According to r2SCAN, the (001) face of AlMgN₄NbW (Pbcm, #57) has a surface energy per unit area of 2.78 J/m².
According to r2SCAN, the (11-20) surface of LiSrAsO4 (P31c) has a surface energy per unit area of 0.68 J/m².
At the r2SCAN+rVV10 level, the (0001) face of platinum ditelluride (P-3m1, #164) shows a surface energy per unit area of 0.27 J/m².
At the PBEsol level, the (100) surface of RbCaCl3 (P4/mbm) (11.0 Å film) shows a surface energy per unit area of 0.26 J/m².